Calculated properties

Compound & Space group & Method & Remark & Result \\
\hline
Cu4I2O & Cmme, #67 & r2SCAN+rVV10 & - & total spin moment 0.00 μB per formula unit \\
As2CaIrRh & I-4m2, #119 & r2SCAN & - & total magnetic moment per formula unit 0.00 μB \\
L21 Ru2SiV & - & r2SCAN+D3 & in its own antiferromagnetic order & net magnetic moment 0.00 μB/formula unit \\
Ga2PtSc & Cmcm, #63 & r2SCAN & - & magnetic moment per formula unit 0.00 μB \\
NaBiTi2O6 & Amm2 & r2SCAN & - & total spin moment 0.00 μB/formula unit \\
F6Na3Tl & P-31c, #163 & r2SCAN & - & total spin moment per formula unit 0.00 μB \\
Be2P3Zr2 & R-3m, #166 & r2SCAN & - & net moment 0.00 μB/formula unit \\
C6FeMn2N6 & P-31m, #162 & r2SCAN & - & magnetic moment 0.00 μB/formula unit \\
CoLa3Sb & Pnma, #62 & r2SCAN+rVV10 & - & magnetic moment per formula unit 0.00 μB \\
Ca3Mn8O16Sr & P21/m, #11 & r2SCAN+U & - & net magnetic moment 0.00 μB/formula unit \\
Mn2NZr & P4/nmm, #129 & r2SCAN+rVV10 & - & magnetic moment 0.42 μB per formula unit \\
Cr2S3 & R3, #146 & r2SCAN & - & total magnetic moment 0.00 μB per formula unit \\
Pd27Rh3Y10 & I4/m, #87 & PBEsol & the magnetic order is undecided & total magnetic moment 0.26 μB per formula unit \\
CaEuSe2 & R-3m, #166 & r2SCAN+rVV10 & - & total magnetic moment per formula unit 7.0 μB \\
Zr2Co3Al & P63/mmc & r2SCAN & - & net magnetic moment 1.05 μB/formula unit \\
CeCl6K3 & R-3, #148 & r2SCAN+U & - & magnetic moment 1.0 μB per formula unit \\
Ni2MnGa & Fm-3m & rev-vdW-DF2 & - & total magnetic moment 3.93 μB/formula unit \\
rock-salt CoO & Fm-3m & r2SCAN & - & magnetic moment per formula unit 0.00 μB \\
Cl6InTiTl2 & R-3, #148 & r2SCAN & another spin order may be lower & magnetic moment per formula unit 1.0 μB \\
CsCu3NiF12 & R-3m & r2SCAN & the magnetic order is undecided & magnetic moment 0.22 μB per formula unit \\
Nb2VAu9 & P-3m1 & PBEsol & another spin order may be lower & net magnetic moment 7.34 μB per formula unit \\
B4CMgTa2 & P63/mmc, #194 & r2SCAN & - & magnetic moment 0.00 μB per formula unit \\
As2Ca4Ga2S3 & P-3m1, #164 & r2SCAN & - & total spin moment 0.00 μB per formula unit \\
Ag2InO6Sb & Pnnn, #48 & r2SCAN+rVV10 & the magnetic order is undecided & net magnetic moment 1.0 μB per formula unit \\